Calculated properties

| formula | space group | case | theory | remark | result |
|---|---|---|---|---|---|
| Bi2CaO6 | P-31m | - | DFT (r2SCAN) | - | absolute value of eQV_zz/h at the bismuth nucleus 143 MHz; highest NQR transition frequency for Bi 23.9 MHz; oxygen electric field gradient (Vzz) -11.1 ×10²¹ V/m²; quadrupole asymmetry parameter for oxygen 0.64; absolute value of eQV_zz/h at the oxygen nucleus 6.90 MHz; highest NQR transition frequency for O 1.94 MHz |
| C12H9BrCl2N2O4 | P-1 | - | r²SCAN+rVV10 | - | occupation n_2p per C atom 2.5; occupied C 2p band center relative to the valence band maximum -5.28 eV; occupation n_1s per H atom 0.6; occupied H 1s band center relative to the valence band maximum -5.77 eV; occupation n_2p per O atom 4.4; occupied O 2p band center relative to the valence band maximum -3.97 eV |
| tetragonal CdSnAs2 (100)/cubic CuI (100) heterojunction, fit 2 | - | - | r²SCAN+rVV10 with dielectric-dependent hybrid r²SCAN band edges | not checked against measurements | hole barrier from the film into the substrate 0.85 eV; electron barrier from the substrate into the film -1.89 eV |
| 2H-ZnSe | - | substitutional C impurity at the Se site, 1 in 18 | DFT (LDA) | doubtful | total magnetization of the cell 0.274 Bohr magnetons; largest atomic spin magnetic moment 0.090 Bohr magnetons |
| Ruddlesden-Popper SnBa2O4 | I4/mmm | -1% uniaxial strain along [110] | rigid-ion Morse (force field) | - | E_strained − E_unstrained 0.907 meV per atom; axial stress under uniaxial loading (tensile positive) -1.790 GPa |
| La2Si3O9 (0001) | P6_3/m | terminated by La over 3 O | DFT (r2SCAN) | - | surface energy per unit area 1.23 J m-2 |
| PaCe3Tl3S8 | R-3m | - | r²SCAN+rVV10 | - | average volume of thallium atoms by Bader partitioning 32.0 Å³; average volume of cerium atoms by Bader partitioning 20.7 Å³; average volume of protactinium atoms by Bader partitioning 20.2 Å³; average volume of sulfur atoms by Bader partitioning 32.0 Å³ |
| WMnYRbO6 | P2_1 | - | DFT (r2SCAN) | - | bulk modulus 71 GPa |
| RbZnH2Se2O6Br | P2/c | - | DFT (r2SCAN) | - | electronic band gap at the r2SCAN level without SOC 4.69 eV |
| Au3Ho3Sb4 | I-43d | - | DFT (r2SCAN) | - | elastic constant C11 146 GPa; elastic constant C12 60.9 GPa; elastic constant C44 44.6 GPa |
| C18H32Cl2N2O4 | P-1 | - | r²SCAN+rVV10 | - | Pugh ratio (K/G) 2.56; longitudinal speed of sound 3.79 km s⁻¹; transverse sound velocity 1.92 km s⁻¹; average sound velocity 2.16 km s⁻¹; T_Debye 315 K; minimum lattice thermal conductivity 1.0 W/m·K |
| Sr3PbSe4 | P4/mmm | -1% biaxial strain in the (001) plane | SevenNet-0+D3(BJ) (machine-learned potential) | - | cell volume per atom 29.3 Å3/atom |
| La2Rh3Sb2 | I213 | - | DFT (r2SCAN) | - | interband contribution to ε2 at 3 eV 12; interband contribution to ε2 at 5 eV 8.3 |
| HfCuCsTe3 | P2_1/m | - | r²SCAN+rVV10 | - | occupation n_5p per Cs atom 6.0; occupied Cs 5p band center relative to the valence band maximum -9.53 eV; occupation n_3d per Cu atom 9.8; occupied Cu 3d band center relative to the valence band maximum -2.70 eV; occupation n_5d per Hf atom 2.8; occupation n_5s per Te atom 1.8 |
| K2SnAs2O8 | P-3 | - | DFT (r2SCAN) | - | arsenic electric field gradient (Vzz) -6.17 ×10²¹ V/m²; quadrupole asymmetry parameter for arsenic 0.00; absolute value of eQV_zz/h at the arsenic nucleus 46.4 MHz; highest NQR transition frequency for As 23.2 MHz |
| TiMn3Li3O8 | P-1 | - | r²SCAN+U | - | titanium electric field gradient (Vzz) 7.00 ×10²¹ V/m²; quadrupole asymmetry parameter for titanium 0.49; absolute value of eQV_zz/h at the titanium nucleus 41.8 MHz; highest NQR transition frequency for Ti 8.73 MHz |
| EuCdGeS4 | Ama2 | - | DFT-PBEsol | - | lattice parameter along the a axis 10.054 Å; b 9.937 Å; unit cell dimension c 6.395 Å |
| 4H-SiC | - | substitutional S impurity at the C site (site 1 of 2), 1 in 16 | TM | - | ΔE_sub 2.46 eV |
| CuC2N3 | Cmcm | vacancy on the Cu sublattice | r²SCAN+rVV10 with HSE06 band edges | - | number of unpaired electrons in the +1 charge state 2; number of unpaired electrons in the 0 charge state 1; number of unpaired electrons in the -1 charge state 0.00 |
| P4/mmm CoPt(001) on Pm-3m SrTiO3(100) | - | - | r²SCAN+rVV10 with HSE06 band edges | this method failed a lab check: a barrier's change between two metals on one substrate | electron barrier height 0.67 eV; hole barrier height 2.67 eV |
| Pb6S2SeTe3 | C2/m | - | DFT-PBEsol | - | ΔHf -0.45 eV atom⁻¹ |
| Ag2InGaSe4 | I-4 | Sn on In's site, in the growth that favours it most | r²SCAN+rVV10 with HSE06 band edges | - | defect formation energy at mid-gap 0.29 eV |
| NbBiO4 | C2/c | +2% biaxial strain in the (001) plane | MACE-MPA-0 (machine-learned potential) | - | lowest zone-center optical phonon frequency (negative if imaginary) 53.84 cm^-1 |
| IrPdBa2O6 | C2/m | - | hybrid DFT (HSE06) | - | computed band gap Eg 1.67 eV |
| scheelite-type ReAgO4 | - | electron carriers | HSE06+SOC | - | Seebeck coefficient α for a doping density of 1e+18/cm³ at 600 K -666 μV K⁻¹; Seebeck coefficient α for a doping density of 1e+19/cm³ at 600 K -468 μV K⁻¹; Seebeck coefficient α for a doping density of 1e+20/cm³ at 600 K -273 μV K⁻¹; Seebeck coefficient α for a doping density of 1e+21/cm³ at 600 K -99 μV K⁻¹ |
| CuBa2TlO5 | P4/mmm | - | DFT (r2SCAN) | - | L* (CIELAB colour) 43; a* 12; C*ab 13 |
| GaIrV4C2 | P-6m2 | - | DFT (r2SCAN) | - | abs. cross section per particle volume (small sphere in water, 400–700 nm) 11 μm²/μm³; abs. cross section per particle volume (small sphere in water, 700–1350 nm) 3.1 μm²/μm³ |
| VScGe | I4/mmm | - | DFT (r2SCAN) | - | logarithmic volume derivative of the magnetic moment 1.41; inverse volume compressibility 95.3 GPa |
| Cd2Ca2As3 | C2/m | - | DFT (r2SCAN) | - | energy above the convex hull 23 meV per atom; cohesive energy of the solid 3.01 eV atom⁻¹; mass density 5.19 g/cm³ |
| CrMn3 | P-4m2 | - | DFT (r2SCAN) | - | cell volume per atom 14.7 Å3/atom |
| Lu2O3 | R-3c | at 300 K | DFT (r2SCAN) | - | 50% thermal conductivity accumulation frequency 49 cm^-1; 90% thermal conductivity accumulation frequency 135 cm^-1 |
| H-type La2Si2O7 | P-1 | holes | r²SCAN+SOC | The holes are so heavy that they may hop rather than move in bands, which the calculation assumes | Seebeck coefficient α for a doping density of 1e+18/cm³ at 900 K 790 μV K⁻¹; Seebeck coefficient α for a doping density of 1e+19/cm³ at 900 K 591 μV K⁻¹; Seebeck coefficient α for a doping density of 1e+20/cm³ at 900 K 393 μV K⁻¹; Seebeck coefficient α for a doping density of 1e+21/cm³ at 900 K 195 μV K⁻¹ |